Compound  Symmetry  Case  Theory  Remark  Result
Rb2Cr2SnSe6  C2/m  -  r2SCAN+rVV10  -  hole eff. mass (b direction) 0.54 mₑ; a-axis hole mass mh,a 0.87 mₑ
CaPd2Bi  Pmmn  -  r2SCAN meta-GGA  -  3d-projected local density of states at the Fermi level per eV per calcium atom 0.30; 4d-projected local density of states at the Fermi level per eV per palladium atom 0.32; 6s-projected local density of states at the Fermi level per eV per bismuth atom 0.041; 6p-projected local density of states at the Fermi level per eV per bismuth atom 0.64
Cs2SCl4Br2  I4/mmm  -  PET-OMat-S+D3(BJ) (machine-learned potential)  -  formation enthalpy -1.31 eV/atom
YbRhSn  P-62m  -  r2SCAN meta-GGA  -  average QTAIM atomic volume of Yb 15.7 Å³; average QTAIM atomic volume of Rh 23.7 Å³; average QTAIM atomic volume of Sn 22.9 Å³
CdZn2O3  Cc  holes  r2SCAN+SOC  The undoped crystal's own electrons and holes change the coefficient by 10 μV/K or more up to 10¹⁸ per cm³ at 600 K and up to 10¹⁹ at 900 K, and the second set's often at heavier doping and lower temperature too. Those values, of which some even have their sign reversed, hang on the gap, and on giving electrons and holes the same relaxation time. r2SCAN usually makes a gap too narrow. HSE06 gives these bands a gap of 1.72 eV  thermopower at 900 K for a doping level of 1e+18 cm⁻³ -204 μV K⁻¹; thermopower at 900 K for a doping level of 1e+19 cm⁻³ 282 μV K⁻¹; thermopower at 900 K for a doping level of 1e+20 cm⁻³ 408 μV K⁻¹; thermopower at 900 K for a doping level of 1e+21 cm⁻³ 220 μV K⁻¹
Mo3WN2  Pmm2  +2% [001] uniaxial strain  DFT (PBEsol)  -  mean density of states in a window of roughly ±0.2 eV centred on EF 0.387 states/eV per atom; E_strained − E_unstrained 6.875 meV atom⁻¹; σ (uniaxial, tension positive) 9.225 GPa
Zr3ZnN  Cmcm  -  r2SCAN meta-GGA  -  stiffness coefficient c44 84.4 GPa; stiffness coefficient c55 84.3 GPa; stiffness coefficient c66 99.5 GPa
Fe3Ir  P63/mmc  -  r2SCAN meta-GGA  -  mass per unit volume 11.89 g/cm³; formation energy with respect to competing phases 167 meV atom⁻¹; E_coh per atom 5.28 eV/atom; density of states at the Fermi energy 0.75 per eV per atom
KZnAs  P63/mmc  -  r2SCAN+rVV10  -  formation enthalpy -0.59 eV/atom
Ti3N2S  P63/mmc  -  r2SCAN meta-GGA  -  formation enthalpy -1.77 eV/atom
TaWMo2  C2/m  -  HSE06 hybrid DFT  -  lowest zone-center optical phonon frequency (negative if imaginary) 134.6 cm-1
In15GaSn4  P4/mmm  -  r2SCAN meta-GGA  -  real relative permittivity (n² − k²) at 633 nm -42; imaginary part of the relative permittivity at 633 nm 20
Ca2MgAu2In3  Cm  -  r2SCAN meta-GGA  -  resistivity–mean free path product along the worst axis 24.1 ×10⁻¹⁶ Ω m²
KLuO2  P63/mmc  [1-100]–[11-20] shear strain: +2.25%  r2SCAN meta-GGA  without LO-TO splitting  highest optical phonon frequency at Γ 511 cm-1
LaNbO4(010)/HfGeTe4(010) interface  -  -  r2SCAN+rVV10 with HSE06 band edges  -  band offset VBM(LaNbO4) − VBM(HfGeTe4) -3.00 eV; band offset CBM(LaNbO4) − CBM(HfGeTe4) 1.61 eV
Ti3Al5  P4/mmm  -  r2SCAN meta-GGA  -  3d-projected local density of states at the Fermi level per eV per titanium atom 1.26; 3p-projected local density of states at the Fermi level per eV per aluminum atom 0.14
NiAl(110) on SrF2(111) (fluorite structure)  -  -  r2SCAN+rVV10 with HSE06 band edges  -  electron barrier height 3.08 eV
Ca2GaSbO6  C2/m  -  r2SCAN meta-GGA  doubtful  harmonic average of the effective mass of holes over crystal directions 1.677 mₑ
MgZr2In  I4/mmm  -  r2SCAN meta-GGA  -  abs. cross section per particle volume (small sphere in water, 400–700 nm) 15 μm²/μm³; abs. cross section per particle volume (small sphere in water, 700–1350 nm) 6.6 μm²/μm³
Sc2Ir3Ga9  Cmcm  -  r2SCAN meta-GGA  -  bare plasma frequency ωpl 3.44 eV; square root of the mean-square Fermi velocity 5.13 ×10⁵ m/s; ρ0λ product 23.2 ×10⁻¹⁶ Ω m²; ωp,min 2.61 eV; plasma frequency along the direction where it is highest 3.89 eV; product of bulk resistivity and mean free path (ρ0λ) along the optimal axis 18.6 ×10⁻¹⁶ Ω m²
MgCdSe2  P-4m2  -  Boltzmann equation in r2SCAN+rVV10  -  κph anisotropy ratio (max/min, 300 K, r2SCAN-BTE) 1.20; r2SCAN BTE phonon thermal conductivity κph in the direction of poorest heat conduction at room temperature 6.00 W/m·K; mean fractional phonon linewidth ⟨Γ/ω⟩ at room temperature from vdW-corrected r²SCAN 1.2 %; Tr(κL)/3 at room temperature from DFT (r2SCAN) and the Boltzmann transport equation 6.81 W/m·K
Ca2MgWO6  P21/c  -  r2SCAN meta-GGA  -  maximum polar LO phonon wavenumber 773 cm-1
SrCo6O11  P63/mmc  -  r2SCAN+U  -  combined compliance S11 + S12 (0 K) 2.35 1/TPa; s13(0 K) -0.89 1/TPa; s33(0 K) 4.26 1/TPa
PbCO2Cl  C2/m  (010)-plane biaxial strain: -2%  DFT (PBEsol)  -  lowest zone-center optical phonon frequency (negative if imaginary) 36.81 cm-1; average electronic part of the relative permittivity 4.843; static refractive index n(0) averaged over directions 2.201